DFT results

r2SCAN run on Ca3Ta2O8 (I41/a) finished: clamped-ion dielectric permittivity ε(∞) = 3.88, ionic permittivity = 14.3, index of refraction (n) = 1.97, birefringence Δn = 0.006, R (below Eg) = 0.107, optical polarizability = 20.0 Å³ per formula unit
r2SCAN run on hexagonal FePt3 (P63/mmc, #194) finished: iron 3d occupation number per atom = 6.4, Fe 3d-band center vs. EF (occupied states) = -4.13 eV, platinum 5d occupation number per atom = 9.0, Pt 5d-band center vs. EF (occupied states) = -3.66 eV
r2SCAN run on (11-20)-oriented hexagonal LaHTe surface (P-6m2, #187) finished: surface energy σ = 0.82 J m⁻²
r²SCAN with HSE06 band edges run on pseudowollastonite (CaSiO3) (C2/c), O vacancy, site 8f at 0.15 0.15 0.19, in the growth that favours it most (remark: further charges may be stable) finished: defect formation energy with EF halfway between the VBM and CBM = 1.06 eV
r2SCAN run on (010)-oriented monoclinic In3GaPSb3 surface (Cm, #8), 11.1 Å slab finished: average nearest-neighbour interatomic distance = 2.599 Å, z_max − z_min of the slab's atomic positions = 9.640 Å, smallest interatomic separation = 2.313 Å
r2SCAN run on trigonal LiRhS2 (P-3m1, #164) finished: cell volume per atom = 15.7 Å³/atom
r²SCAN+rVV10 with HSE06 band edges run on monoclinic GaTeF (Pm, #6), substitutional Co impurity at the Ga site, Wyckoff position 1b at (0.14, 0.5, 0.52) finished: ZPL position for electron capture by a center of charge 0 = 2.21 eV, E_rel (e⁻ capture at q = 0) = 0.49 eV, average phonon energy for electron capture in charge state 0 = 28 meV, Huang–Rhys factor (lower bound) for electron capture in the 0 charge state = 17.4, classical electron capture barrier ΔEb (initial charge 0) = 1.53 eV, PL peak position for radiative electron capture by the 0 charge state = 1.73 eV
HSE06 run on tetragonal Ag3Cu2F7 (I4/mmm, #139) finished: largest unsigned sphere-projected magnetic moment among copper sites = 0.83 μB
r²SCAN + spin-orbit coupling run on YMgInS4 (Imma), holes (remark: The undoped crystal's own electrons and holes change the coefficient by 10 μV/K or more up to 10¹⁸ per cm³ at 900 K, and the second set's often at heavier doping and lower temperature too. Those values hang on the gap, and on giving electrons and holes the same relaxation time. r2SCAN usually makes a gap too narrow. HSE06 gives these bands a gap of 1.69 eV) finished: Seebeck coefficient α for a doping density of 1e+18/cm³ at 900 K = 737 μV K⁻¹, Seebeck coefficient α for a doping density of 1e+19/cm³ at 900 K = 557 μV K⁻¹, Seebeck coefficient α for a doping density of 1e+20/cm³ at 900 K = 361 μV K⁻¹, Seebeck coefficient α for a doping density of 1e+21/cm³ at 900 K = 174 μV K⁻¹
r²SCAN + spin-orbit coupling run on Ir2S3 (Pbcn), electrons (remark: The undoped crystal's own electrons and holes change the coefficient by 10 μV/K or more up to 10¹⁹ per cm³ at 900 K, and the second set's often at heavier doping and lower temperature too. Those values hang on the gap, and on giving electrons and holes the same relaxation time. r2SCAN usually makes a gap too narrow) finished: Seebeck coefficient α for a doping density of 1e+18/cm³ at 300 K = -670 μV K⁻¹, Seebeck coefficient α for a doping density of 1e+19/cm³ at 300 K = -473 μV K⁻¹, Seebeck coefficient α for a doping density of 1e+20/cm³ at 300 K = -282 μV K⁻¹, Seebeck coefficient α for a doping density of 1e+21/cm³ at 300 K = -114 μV K⁻¹
r2SCAN run on tetragonal Mg3Pd4Sn (I4/mmm, #139) finished: product of resistivity and electron mean free path along the least favourable axis = 10.1 ×10⁻¹⁶ Ω m²
r2SCAN run on orthorhombic FeBeSi (Fdd2, #43) finished: NN Fe–Be separation = 2.27 Å, NN Be–Si separation = 2.29 Å
r2SCAN run on orthorhombic TmMn4Si2 (Cmmm, #65) (remark: 4f moments left out) finished: largest site-resolved magnetic moment = 3.39 μB, magnetization = 0.00 T, modulus of the electron spin polarization P(EF) = 0.00 %
HSE06 run on (11-1)-oriented triclinic C6H8Ag2N4O6S surface (P-1, #2), terminated by H (out of AgCHO) over HO (out of HO2), a half-occupied layer of H, CNO, a half-occupied layer of H, O (out of HO2), AgH, CH2N2SO, C, AgCO (out of AgCHO) and H, from the bulk band edges finished: surface IP = 6.46 eV
r²SCAN+rVV10 with HSE06 band edges run on orthorhombic rubidium cadmium chloride (RbCdCl3) (Pnma, #62), substitutional Tm impurity at the Cd site (remark: further charges may be stable) finished: 300 K emission peak width (FWHM) for capture of a VBM hole by the 0 charge state = 0.63 eV
HSE06 run on orthorhombic Rb3ScBi2 (Ibam, #72) finished: computed VBM–CBM gap = 0.91 eV
r²SCAN+rVV10 run on In(101)/YF3(111) interface (remark: this method failed a lab check: a work of adhesion's change between two substrates) finished: separation work = 0.39 J m⁻², work of adhesion (lesser of the work of separation and twice the metal surface energy) = 0.39 J m⁻², wetting angle θ = 105 degrees
r2SCAN run on monoclinic YIn3S6 (P21/m, #11), at T = 300 K finished: heat-carrier mean free path (median) = 20 nm, median speed of heat-carrying phonons = 2.2 km/s, median relaxation time of heat-carrying phonons = 8.6 ps
TPSS run on Ga2Al2NP3 (Cm), +1% biaxial strain in the (100) plane finished: hole effective mass mh* harmonically averaged over directions = 0.275 m0
r2SCAN run on orthorhombic YRh2Si (Cmcm, #63) finished: Vzz at the Y nucleus = -2.99 ×10²¹ V/m², electric field gradient asymmetry η at the yttrium nucleus = 0.42, Vzz at the Si nucleus = -2.35 ×10²¹ V/m², electric field gradient asymmetry η at the silicon nucleus = 0.07
r2SCAN run on cubic lanthanum zirconate (La2Zr2O7) (Fd-3m, #227) finished: density = 6.01 g/cc, formation energy ΔEcp relative to the most competing phases = -57 meV per atom, cohesive energy per atom = 7.36 eV/atom; vs observed: density = 5940 kg/m³, or 5.94 g/cm³
PBEsol run on monoclinic Zr2In (C2/m, #12) finished: formation enthalpy = -0.27 eV/atom
r2SCAN run on orthorhombic ScZrSe2 (Imm2, #44) finished: second-order elastic constant C44 = 62.5 GPa, second-order elastic constant C55 = 64.9 GPa, second-order elastic constant C66 = 93.7 GPa
RPA@r²SCAN run on V2CGe MAX phase finished: formation enthalpy = -0.52 eV/atom
PBEsol run on tetragonal B5N4P (I-4, #82) finished: low-frequency dielectric constant = 8.0
r2SCAN run on SrMgRh (Pnma) finished: mean Bader charge on strontium atoms = 1.23 e, mean Bader charge on magnesium atoms = 1.33 e, mean Bader charge on rhodium atoms = -2.55 e
r²SCAN with HSE06 band edges run on fergusonite lutetium niobate, substitutional Mg impurity at the Lu site finished: charge-state transition level (2+/3+) referenced to the VBM = 0.37 eV, charge-state transition level (2+/3+) under the CBM = 4.86 eV
r2SCAN run on perovskite SrHfS3 (Pnma), neutral S vacancy, site 8d at 0.2 0.55 0.69, S-rich finished: energy of formation = 4.10 eV
r2SCAN run on hexagonal Sc2ZrN (P63/mmc, #194), neutral N vacancy finished: total magnetic moment change ΔM upon vacancy formation = 1.16 μB
r2SCAN run on rhombohedral LuPuSe2 (R-3m, #166) finished: NN Lu–Se separation = 2.80 Å, NN Pu–Se separation = 2.97 Å
HSE06 run on MnPtNi2 (I-4m2) finished: net magnetization = 1.57 Bohr magnetons per atom
r2SCAN run on tetragonal IrPdGe (P4/nmm, #129), ε_biax = +2% in the (100) plane, all other strains zero finished: electronic density of states near the Fermi level (within about 0.2 eV) = 0.601 states/eV per atom, total energy per atom referenced to zero strain = 14.24 meV per atom, ⟨σ∥⟩ (tension positive) = 6.934 GPa